First-principles data

| Compound | Symmetry | Functional | Remark | Magnetic moment per formula unit [μB] |
|---|---|---|---|---|
| TlCuO2 | R-3m | r2SCAN | - | 0.00 |
| ScZrSn | P63/mmc | r2SCAN | the magnetic order is undecided | 0.61 |
| PdIn2 | Fm-3m | r²SCAN+rVV10 | - | 0.00 |
| Zr8CoPd8Pb7Bi | R3m | r2SCAN | the magnetic order is undecided | 1.93 |
| CsBiSb | C2/m | r²SCAN+rVV10 | - | 0.00 |
| AuCoSe2 | Amm2 | PBE | another spin order may be lower | 2.05 |
| ZnInAsSe | I212121 | r2SCAN | - | 0.00 |
| MoGaSi2 | P42/mnm | r2SCAN | - | 0.00 |